{"compound": "Cs2Ge4O9", "space_group": "#176", "method": "DFT (r2SCAN)", "field gradient Vzz (Cs) [×10²¹ V/m²]": 12.8, "field gradient's asymmetry (Cs)": 0.00, "quadrupole coupling size (Cs) [MHz]": 1.06, "highest NQR line (Cs) [MHz]": 0.227}
{"compound": "Au2Ca", "space_group": "#194", "method": "DFT (r2SCAN)", "field gradient Vzz (Ca) [×10²¹ V/m²]": 0.41, "field gradient's asymmetry (Ca)": 0.00, "quadrupole coupling size (Ca) [MHz]": 0.408, "highest NQR line (Ca) [MHz]": 0.087}
{"compound": "LiErO2", "space_group": "I41/amd", "method": "DFT (r2SCAN)", "field gradient Vzz (Li) [×10²¹ V/m²]": 0.24, "field gradient's asymmetry (Li)": 0.00, "quadrupole coupling size (Li) [MHz]": 0.229, "highest NQR line (Li) [MHz]": 0.115}
{"compound": "PdZr2S4", "space_group": "Fd-3m", "method": "DFT (r2SCAN)", "field gradient Vzz (Pd) [×10²¹ V/m²]": 0.00, "field gradient Vzz (Zr) [×10²¹ V/m²]": -0.50, "field gradient's asymmetry (Zr)": 0.00, "quadrupole coupling size (Zr) [MHz]": 2.14, "highest NQR line (Zr) [MHz]": 0.643, "field gradient Vzz (S) [×10²¹ V/m²]": 2.41}
{"compound": "AuGa3Ge2Y3", "space_group": "#189", "method": "DFT (r2SCAN)", "field gradient Vzz (Y) [×10²¹ V/m²]": 1.76, "field gradient's asymmetry (Y)": 0.81, "field gradient Vzz (Ga) [×10²¹ V/m²]": -4.07, "field gradient's asymmetry (Ga)": 0.33, "quadrupole coupling size (Ga) [MHz]": 16.8, "highest NQR line (Ga) [MHz]": 8.57}
{"compound": "Ga5O14Y3Zr", "space_group": "#150", "method": "DFT (r2SCAN)", "field gradient Vzz (Y) [×10²¹ V/m²]": 6.90, "field gradient's asymmetry (Y)": 0.86, "field gradient Vzz (Zr) [×10²¹ V/m²]": -7.29, "field gradient's asymmetry (Zr)": 0.00, "quadrupole coupling size (Zr) [MHz]": 31.0, "highest NQR line (Zr) [MHz]": 9.31}
{"compound": "C16H14Cl2Cu2N2O2", "space_group": "#14", "method": "r2SCAN+rVV10", "field gradient Vzz (N) [×10²¹ V/m²]": -5.93, "field gradient's asymmetry (N)": 0.19, "quadrupole coupling size (N) [MHz]": 2.93, "highest NQR line (N) [MHz]": 2.33, "field gradient Vzz (Cu) [×10²¹ V/m²]": -5.86, "field gradient's asymmetry (Cu)": 0.24}
{"compound": "Ac2O5Ru", "space_group": "#87", "method": "DFT (r2SCAN)", "field gradient Vzz (Ac) [×10²¹ V/m²]": 11.6, "field gradient's asymmetry (Ac)": 0.98, "field gradient Vzz (Ru) [×10²¹ V/m²]": 29.1, "field gradient's asymmetry (Ru)": 0.00, "quadrupole coupling size (Ru) [MHz]": 324, "highest NQR line (Ru) [MHz]": 97.2}
{"compound": "La5Pb3Zn", "space_group": "#193", "method": "DFT (r2SCAN)", "field gradient Vzz (Zn) [×10²¹ V/m²]": -3.57, "field gradient's asymmetry (Zn)": 0.00, "quadrupole coupling size (Zn) [MHz]": 10.5, "highest NQR line (Zn) [MHz]": 3.16, "field gradient Vzz (Pb) [×10²¹ V/m²]": -15.3, "field gradient's asymmetry (Pb)": 0.75}
{"compound": "Ag2NbO6P", "space_group": "#12", "method": "DFT (r2SCAN)", "field gradient Vzz (Ag) [×10²¹ V/m²]": -8.81, "field gradient's asymmetry (Ag)": 0.20, "field gradient Vzz (Nb) [×10²¹ V/m²]": -7.20, "field gradient's asymmetry (Nb)": 0.59, "quadrupole coupling size (Nb) [MHz]": 55.7, "highest NQR line (Nb) [MHz]": 9.02}
{"compound": "Ni5SbSe2", "space_group": "#139", "method": "r2SCAN+rVV10", "field gradient Vzz (Sb) [×10²¹ V/m²]": -0.74, "field gradient's asymmetry (Sb)": 0.00, "quadrupole coupling size (Sb) [MHz]": 9.67, "highest NQR line (Sb) [MHz]": 2.90, "field gradient Vzz (Se) [×10²¹ V/m²]": -1.02, "field gradient's asymmetry (Se)": 0.00}
{"compound": "AuHfNi2Zn3Zr2", "space_group": "#38", "method": "DFT (r2SCAN)", "field gradient Vzz (Zr) [×10²¹ V/m²]": 2.72, "field gradient's asymmetry (Zr)": 0.26}